Within PET-OMat-S+D3(BJ) (machine-learned potential), Al3GaBP5 (Cm) is found to have a volume of 18.2 Å3/atom.